At the r²SCAN level, KCa2AtO6 [R3, No. 146] shows a main component Vzz of the EFG tensor at K of 2.27 ×10²¹ V/m², an electric field gradient asymmetry η at the potassium nucleus of 0.00, a K NQCC (absolute value) of 3.31 MHz, a highest NQR transition frequency for K of 1.65 MHz, a main component Vzz of the EFG tensor at At of -0.46 ×10²¹ V/m² and an electric field gradient asymmetry η at the astatine nucleus of 0.00.
At the r²SCAN level, BaBi2F8 [C2/m, No. 12] shows a main component Vzz of the EFG tensor at Ba of 5.58 ×10²¹ V/m², an electric field gradient asymmetry η at the barium nucleus of 0.08, a Ba NQCC (absolute value) of 31.8 MHz, a highest NQR transition frequency for Ba of 15.9 MHz, a main component Vzz of the EFG tensor at Bi of 6.76 ×10²¹ V/m² and an electric field gradient asymmetry η at the bismuth nucleus of 0.15.
At the r²SCAN level, CsAc(SeO4)2 [P-3] shows a main component Vzz of the EFG tensor at Cs of 5.76 ×10²¹ V/m², an electric field gradient asymmetry η at the cesium nucleus of 0.00, a Cs NQCC (absolute value) of 0.478 MHz, a highest NQR transition frequency for Cs of 0.102 MHz, a main component Vzz of the EFG tensor at Ac of -23.0 ×10²¹ V/m² and an electric field gradient asymmetry η at the actinium nucleus of 0.00.
According to r²SCAN, Ho3CuGeS7 [P63] has a main component Vzz of the EFG tensor at Cu of 9.42 ×10²¹ V/m², an electric field gradient asymmetry η at the copper nucleus of 0.00, a Cu NQCC (absolute value) of 50.1 MHz, a highest NQR transition frequency for Cu of 25.0 MHz, a main component Vzz of the EFG tensor at Ge of -1.71 ×10²¹ V/m² and an electric field gradient asymmetry η at the germanium nucleus of 0.00.
At the r2SCAN+rVV10 level, La6SbAs3Se2 [C2/m, No. 12] shows a main component Vzz of the EFG tensor at Sb of -1.64 ×10²¹ V/m², an electric field gradient asymmetry η at the antimony nucleus of 0.05, a Sb NQCC (absolute value) of 21.5 MHz and a highest NQR transition frequency for Sb of 6.46 MHz.
At the r2SCAN+U level, LiPbCrO4 [Imma, No. 74] shows a main component Vzz of the EFG tensor at Li of 0.054 ×10²¹ V/m², an electric field gradient asymmetry η at the lithium nucleus of 0.91, a Li NQCC (absolute value) of 0.052 MHz, a highest NQR transition frequency for Li of 0.029 MHz, a main component Vzz of the EFG tensor at Pb of -21.1 ×10²¹ V/m² and an electric field gradient asymmetry η at the lead nucleus of 0.23.
According to r²SCAN, SrPd3Ga9 [C2/m, No. 12] has a main component Vzz of the EFG tensor at Sr of -2.29 ×10²¹ V/m², an electric field gradient asymmetry η at the strontium nucleus of 0.29, a Sr NQCC (absolute value) of 16.9 MHz and a highest NQR transition frequency for Sr of 2.79 MHz.
According to r2SCAN+rVV10, C14H16CuF6N8O6S2 [P-1, No. 2] has a main component Vzz of the EFG tensor at Cu of -9.62 ×10²¹ V/m², an electric field gradient asymmetry η at the copper nucleus of 0.06, a Cu NQCC (absolute value) of 51.2 MHz, a highest NQR transition frequency for Cu of 25.6 MHz, a main component Vzz of the EFG tensor at S of 2.12 ×10²¹ V/m² and an electric field gradient asymmetry η at the sulfur nucleus of 0.30.
At the r²SCAN level, Nb3Ru3Ge2Si [P31m, No. 157] shows a main component Vzz of the EFG tensor at Nb of -4.59 ×10²¹ V/m², an electric field gradient asymmetry η at the niobium nucleus of 0.06, a Nb NQCC (absolute value) of 35.5 MHz, a highest NQR transition frequency for Nb of 5.91 MHz, a main component Vzz of the EFG tensor at Ru of -2.77 ×10²¹ V/m² and an electric field gradient asymmetry η at the ruthenium nucleus of 0.19.
At the r²SCAN level, MgPdPt2 [P4/mmm, No. 123] shows a main component Vzz of the EFG tensor at Mg of -0.35 ×10²¹ V/m², an electric field gradient asymmetry η at the magnesium nucleus of 0.00, a Mg NQCC (absolute value) of 1.70 MHz, a highest NQR transition frequency for Mg of 0.510 MHz, a main component Vzz of the EFG tensor at Pd of -3.29 ×10²¹ V/m² and an electric field gradient asymmetry η at the palladium nucleus of 0.00.
At the r²SCAN level, MgAgSn2 [P4/mmm, No. 123] shows a main component Vzz of the EFG tensor at Sn of 7.93 ×10²¹ V/m² and an electric field gradient asymmetry η at the tin nucleus of 0.40.
At the r²SCAN level, MgZr [P4/nmm, No. 129] shows a main component Vzz of the EFG tensor at Mg of -0.95 ×10²¹ V/m², an electric field gradient asymmetry η at the magnesium nucleus of 0.00, a Mg NQCC (absolute value) of 4.59 MHz, a highest NQR transition frequency for Mg of 1.38 MHz, a main component Vzz of the EFG tensor at Zr of -1.48 ×10²¹ V/m² and an electric field gradient asymmetry η at the zirconium nucleus of 0.00.
According to r2SCAN+rVV10, K3H2Br [P-3m1] has a main component Vzz of the EFG tensor at H of -0.019 ×10²¹ V/m², an electric field gradient asymmetry η at the hydrogen nucleus of 0.00, a H NQCC (absolute value) of 0.0013 MHz, a highest NQR transition frequency for H of 0.001 MHz, a main component Vzz of the EFG tensor at Br of 5.04 ×10²¹ V/m² and an electric field gradient asymmetry η at the bromine nucleus of 0.00.
According to r²SCAN, Mg2ZnSi2 [P-1, No. 2] has a main component Vzz of the EFG tensor at Zn of 2.48 ×10²¹ V/m², an electric field gradient asymmetry η at the zinc nucleus of 0.99, a Zn NQCC (absolute value) of 7.32 MHz and a highest NQR transition frequency for Zn of 1.94 MHz.
At the r2SCAN+rVV10 level, BaAgSb [P63/mmc, No. 194] shows a main component Vzz of the EFG tensor at Ba of -0.81 ×10²¹ V/m², an electric field gradient asymmetry η at the barium nucleus of 0.00, a Ba NQCC (absolute value) of 4.63 MHz, a highest NQR transition frequency for Ba of 2.32 MHz, a main component Vzz of the EFG tensor at Ag of 17.5 ×10²¹ V/m² and an electric field gradient asymmetry η at the silver nucleus of 0.00.
According to r²SCAN, BaRh2Ga9 [P6/mmm] has a main component Vzz of the EFG tensor at Ba of -0.18 ×10²¹ V/m², an electric field gradient asymmetry η at the barium nucleus of 0.00, a Ba NQCC (absolute value) of 1.05 MHz, a highest NQR transition frequency for Ba of 0.527 MHz, a main component Vzz of the EFG tensor at Rh of -1.80 ×10²¹ V/m² and an electric field gradient asymmetry η at the rhodium nucleus of 0.00.
At the r2SCAN+rVV10 level, Rb2Te2 [Pbam, No. 55] shows a main component Vzz of the EFG tensor at Rb of 3.25 ×10²¹ V/m², an electric field gradient asymmetry η at the rubidium nucleus of 0.70, a Rb NQCC (absolute value) of 10.5 MHz, a highest NQR transition frequency for Rb of 5.66 MHz, a main component Vzz of the EFG tensor at Te of 82.4 ×10²¹ V/m² and an electric field gradient asymmetry η at the tellurium nucleus of 0.07.
At the r²SCAN level, YCo2B2 [I4/mmm, No. 139] shows a main component Vzz of the EFG tensor at B of 1.01 ×10²¹ V/m², an electric field gradient asymmetry η at the boron nucleus of 0.00, a B NQCC (absolute value) of 0.991 MHz and a highest NQR transition frequency for B of 0.495 MHz.
According to r²SCAN, NaCuHfTeSe2 [Cmcm, No. 63] has a main component Vzz of the EFG tensor at Te of -5.12 ×10²¹ V/m², an electric field gradient asymmetry η at the tellurium nucleus of 0.44, a main component Vzz of the EFG tensor at Se of 6.63 ×10²¹ V/m² and an electric field gradient asymmetry η at the selenium nucleus of 0.72.
At the r²SCAN level, Nb6Ru2Al [C2/m] shows a main component Vzz of the EFG tensor at Ru of 7.09 ×10²¹ V/m², an electric field gradient asymmetry η at the ruthenium nucleus of 0.04, a Ru NQCC (absolute value) of 78.9 MHz, a highest NQR transition frequency for Ru of 23.7 MHz, a main component Vzz of the EFG tensor at Al of 1.22 ×10²¹ V/m² and an electric field gradient asymmetry η at the aluminum nucleus of 0.55.
According to r²SCAN, Mg6Au10Zn [P-31m] has a main component Vzz of the EFG tensor at Mg of 0.90 ×10²¹ V/m², an electric field gradient asymmetry η at the magnesium nucleus of 0.33, a Mg NQCC (absolute value) of 4.31 MHz and a highest NQR transition frequency for Mg of 1.27 MHz.
At the r2SCAN+U level, MnNb3O8 [Cm] shows a main component Vzz of the EFG tensor at Mn of 1.31 ×10²¹ V/m², an electric field gradient asymmetry η at the manganese nucleus of 0.23, a Mn NQCC (absolute value) of 10.4 MHz and a highest NQR transition frequency for Mn of 3.10 MHz.
At the r²SCAN level, SrRu2Al2B [P4/mmm, No. 123] shows a main component Vzz of the EFG tensor at B of 1.84 ×10²¹ V/m², an electric field gradient asymmetry η at the boron nucleus of 0.00, a B NQCC (absolute value) of 1.81 MHz and a highest NQR transition frequency for B of 0.904 MHz.
According to r²SCAN, Ag4Zn2Ga5 [C2/m, No. 12] has a main component Vzz of the EFG tensor at Zn of -2.97 ×10²¹ V/m², an electric field gradient asymmetry η at the zinc nucleus of 0.06, a Zn NQCC (absolute value) of 8.76 MHz and a highest NQR transition frequency for Zn of 2.63 MHz.
According to r2SCAN+rVV10, C36H30Cl4O2P2Ti [P-1, No. 2] has a main component Vzz of the EFG tensor at Ti of -3.68 ×10²¹ V/m², an electric field gradient asymmetry η at the titanium nucleus of 0.10, a Ti NQCC (absolute value) of 22.0 MHz, a highest NQR transition frequency for Ti of 4.70 MHz, a main component Vzz of the EFG tensor at P of 4.18 ×10²¹ V/m² and an electric field gradient asymmetry η at the phosphorus nucleus of 0.04.
At the r²SCAN level, Sr6CaH12 [R-3, No. 148] shows a main component Vzz of the EFG tensor at Sr of -3.29 ×10²¹ V/m², an electric field gradient asymmetry η at the strontium nucleus of 0.91, a Sr NQCC (absolute value) of 24.3 MHz, a highest NQR transition frequency for Sr of 3.76 MHz, a main component Vzz of the EFG tensor at Ca of 3.16 ×10²¹ V/m² and an electric field gradient asymmetry η at the calcium nucleus of 0.00.
At the r2SCAN+rVV10 level, Cs2Se2 [Pbam] shows a main component Vzz of the EFG tensor at Cs of 5.43 ×10²¹ V/m², an electric field gradient asymmetry η at the cesium nucleus of 0.09, a Cs NQCC (absolute value) of 0.451 MHz, a highest NQR transition frequency for Cs of 0.097 MHz, a main component Vzz of the EFG tensor at Se of 61.4 ×10²¹ V/m² and an electric field gradient asymmetry η at the selenium nucleus of 0.05.
According to r²SCAN, PrCr2Al20 [Fd-3m, No. 227] has a main component Vzz of the EFG tensor at Pr of 0.00 ×10²¹ V/m², a main component Vzz of the EFG tensor at Cr of -1.68 ×10²¹ V/m², an electric field gradient asymmetry η at the chromium nucleus of 0.00, a Cr NQCC (absolute value) of 6.10 MHz and a highest NQR transition frequency for Cr of 3.05 MHz.
According to r2SCAN+rVV10, GeI2O6F2 [P21, No. 4] has a main component Vzz of the EFG tensor at Ge of 2.61 ×10²¹ V/m², an electric field gradient asymmetry η at the germanium nucleus of 0.61, a Ge NQCC (absolute value) of 12.4 MHz and a highest NQR transition frequency for Ge of 2.00 MHz.
At the r2SCAN+rVV10 level, C32H36N2 [P-1] shows a main component Vzz of the EFG tensor at N of -11.6 ×10²¹ V/m², an electric field gradient asymmetry η at the nitrogen nucleus of 0.02, a N NQCC (absolute value) of 5.74 MHz and a highest NQR transition frequency for N of 4.34 MHz.
At the r2SCAN+rVV10 level, C6H5F4NO3S [P21/c, No. 14] shows a main component Vzz of the EFG tensor at N of 11.7 ×10²¹ V/m², an electric field gradient asymmetry η at the nitrogen nucleus of 0.42, a N NQCC (absolute value) of 5.80 MHz, a highest NQR transition frequency for N of 4.96 MHz, a main component Vzz of the EFG tensor at S of 2.53 ×10²¹ V/m² and an electric field gradient asymmetry η at the sulfur nucleus of 0.26.
At the r²SCAN level, Sr2Co2As2N [C2/m, No. 12] shows a main component Vzz of the EFG tensor at N of -1.36 ×10²¹ V/m², an electric field gradient asymmetry η at the nitrogen nucleus of 0.28, a N NQCC (absolute value) of 0.671 MHz and a highest NQR transition frequency for N of 0.550 MHz.